Calculated properties

Task: estimate the r²SCAN result for the (100) surface of Cd11In (I41/amd) (remark: perhaps lowered by a distortion).
Answer: surface formation energy 0.48 J m⁻²

Task: estimate the r²SCAN with HSE06 band edges result for Ca vacancy in Ca6HfO8 (Fm-3m).
Answer: 0–0 transition energy for electron capture starting from charge state -1 4.22 eV, Franck-Condon shift d_FC for capture of an electron by a center of charge -1 1.16 eV, mean phonon energy ħω for electron capture at q = -1 49 meV, lower bound on the HR factor for electron capture at charge -1 23.8, configuration-coordinate crossing-point barrier for electron capture by the -1 charge state 2.00 eV and emission peak energy for radiative electron capture in charge state -1 3.05 eV

Q: What does r²SCAN+U give for Cu3MnO6 (Cmmm, orthorhombic)?
A: The Pugh ratio (K/G) is 2.89, the longitudinal sound velocity is 6.85 km s⁻¹, the shear wave velocity is 3.33 km s⁻¹, the mean sound velocity v_m is 3.74 km s⁻¹, the T_Debye is 519 K and the κ_min is 1.6 W/mK.

Q: What does r²SCAN+rVV10 give for SrAg2SnSeS3 (P1)?
A: The elastic tensor component C24 is -5.2 GPa, the elastic tensor component C25 is 3.5 GPa, the elastic tensor component C26 is -3.9 GPa, the elastic tensor component C34 is -7.9 GPa, the elastic tensor component C35 is 8.0 GPa and the elastic tensor component C36 is -3.9 GPa.

Q: What does r²SCAN give for Al7Rh5Sc6 (P63/mcm, hexagonal)?
A: The CIE 1976 lightness is 77, the CIELAB red-green coordinate a* is 2, the b* (CIELAB color) is 6 and the C*_ab is 7.

Task: estimate the r²SCAN result for CaSn2Zn2 (C2/m, monoclinic).
Answer: elastic tensor component C11 79.9 GPa, elastic tensor component C12 38.1 GPa, elastic tensor component C13 36.5 GPa, elastic tensor component C22 113 GPa, elastic tensor component C23 29.1 GPa and elastic tensor component C33 99.3 GPa

Q: What does r²SCAN give for O4S3Y4 (Amm2, orthorhombic)?
A: The root-mean-square displacement of Y along one axis at 0 K is 0.036 Å, the root-mean-square displacement of O along one axis at 0 K is 0.053 Å and the root-mean-square displacement of S along one axis at 0 K is 0.054 Å.

Q: What does r²SCAN shifted to the HSE06 gap give for NpO6S (P21/c, monoclinic)?
A: The static refractive index n(0) is 1.77, the high-frequency dielectric constant is 3.12, the n(589 nm) is 1.81, the Δn (long-wavelength limit) is 0.070, the Δn(589 nm) is 0.056 and the Abbe number (ν_d) is 23.

Task: estimate the r²SCAN result for NbVGeC (P-3m1).
Answer: electric field gradient V_zz at Nb 2.15 ×10²¹ V/m², asymmetry parameter of the electric field gradient at Nb 0.00, unsigned quadrupole coupling constant (QCC) of Nb 16.6 MHz, highest nuclear quadrupole resonance frequency of niobium 2.77 MHz, electric field gradient V_zz at V -0.02 ×10²¹ V/m² and electric field gradient V_zz at Ge -15.8 ×10²¹ V/m²

Q: What does r²SCAN shifted to the HSE06 gap give for LaO6Pm2Rb3 (C2/m, monoclinic) (remark: 4f levels left out)?
A: The threshold energy for direct absorption of 1 per micrometer is 4.92 eV, the computed absorption edge offset above E_g is 0.06 eV, the threshold energy for direct absorption of 10 per micrometer is 5.38 eV, the direct contribution to the absorption coefficient at 589 nm is 0.00 per μm and the maximum theoretical PV efficiency for a 0.5-micrometer-thick absorber (direct absorption only) is 0.0 %.

Q: What does r²SCAN+rVV10 give for the (10-11) surface of AgCSO3F3 (R-3) (ending in F over O (out of AgO), F, C (out of CF), S, O, F (out of CF), O, Ag (out of AgO) and F)?
A: The energy of filled surface states above the top of the valence band is 0.80 eV and the mean tensile surface stress (τ_11 + τ_22)/2 is -0.1 N/m.

Task: estimate the r²SCAN+SOC result for C16H22ORu (P-1, triclinic).
Answer: valence-band spin splitting 0.00 meV, linear spin-splitting coefficient for holes 0.00 eV Å, conduction band spin-splitting energy 0.00 meV and conduction-band spin-splitting coefficient α 0.00 eV Å